Simulation summary

Ni₂Pd (space group I4/mmm, No. 139) | r²SCAN | cell volume V 72.72 Å³ | number of formula units Z 2
AlGa₃Se₃Te (space group P3m1, No. 156) | HSE06+D3 | cell volume V (16 atoms) 425.3 Å³ | volume per atom 26.58 Å³
TaNbP2 (space group Imm2) | r²SCAN | cell volume V 127.5 Å³ | number of formula units Z 2 | volume per atom 15.93 Å³
dolomite-type B₂BaO₆Ti | WC | cell volume V (hexagonal axes, Z = 3) 358.1 Å³
Ag₂CaLi₂P₂ (space group R3̄m, No. 166) | PET-OMAD-S (machine-learned potential) | cell volume V (hexagonal axes) 353.7 Å³ | number of formula units Z 3
Ge₃Pb (space group P4̄m2, No. 115) | r²SCAN | cell volume V 108.5 Å³ | number of formula units Z 1
Mg8Au3Bi2 (space group Cmmm) | GGA-PBEsol | cell volume V (Z = 2) 593.9 Å³ | volume per atom 22.84 Å³
CdNaRbSe₂ (space group Cccm, No. 66) | GGA-PBEsol | cell volume V (Z = 4) 586.0 Å³
B₄U (space group P4/mbm, No. 127) | BEEF-vdW | cell volume V 198.4 Å³ | number of atoms in the cell 20
GeLiO₄Rh (space group Imma, No. 74) | r²SCAN | cell volume V 290.6 Å³ | number of formula units Z 4
Ho₃N₄Y (space group Pm3̄m, No. 221) | PET-OMat-S (machine-learned potential) | cell volume V (8 atoms) 116.4 Å³ | volume per atom 14.55 Å³
LuO₂Tl (space group R3̄m, No. 166) | GGA-PBE | cell volume V (hexagonal axes, 12 atoms) 200.1 Å³ | volume per atom 16.68 Å³
InGaO2 (space group R3m) | r2SCAN+D3(BJ) | cell volume V (hexagonal axes, 12 atoms) 176.0 Å³
BiSbTeSe2 (space group R3m) | rev-vdW-DF2 | cell volume V (hexagonal axes, Z = 3) 449.1 Å³
Ga₂In₂PSb₃ (space group P3m1, No. 156) | r2SCAN+SOC | cell volume V 238.1 Å³ | number of formula units Z 1
Br₂O₃ (space group P1, No. 1) | r2SCAN+rVV10 | cell volume V 102.2 Å³ | number of formula units Z 1
Cu4TiTe4 (space group I-42m) | GGA-PBEsol | cell volume V 412.6 Å³ | number of formula units Z 2
Sn₃Te (space group P4/mmm, No. 123) | r2SCAN+rVV10 | cell volume V (4 atoms) 117.9 Å³ | volume per atom 29.47 Å³
AsCuOPd (space group P4/nmm, No. 129) | r²SCAN | cell volume V (Z = 2) 132.1 Å³
O₃RbTe (space group Fm3̄m, No. 225) | r²SCAN | cell volume V 562.0 Å³ | number of atoms in the cell 40 | volume per atom 14.05 Å³
farringtonite Mg₃O₈P₂ | DFT-LDA | cell volume V (26 atoms) 306.5 Å³
GaIn₂O₆Y (space group R3, No. 146) | GGA-PBE | cell volume V (hexagonal axes) 384.5 Å³ | number of atoms in the cell 30 | volume per atom 12.82 Å³
rock-salt NpSe | GGA-PBEsol | cell volume V 184.2 Å³ | number of atoms in the cell 8
Ag₁₂Au₃CuS₂Te₆ (space group R32, No. 155) | r2SCAN+rVV10 | cell volume V (hexagonal axes, Z = 3) 1590 Å³ | volume per atom 22.08 Å³